- Cu2 Ga1 Sc8 [C2/m]: DFT-r2SCAN closest Cu–Cu contact distance 2.67 Å, distance between the nearest scandium and copper atoms 2.70 Å, distance between the nearest scandium and gallium atoms 2.85 Å
- Ni4 Pa3 Si4 [Immm]: DFT-r2SCAN N(EF) including spin-orbit coupling 0.74 per eV per atom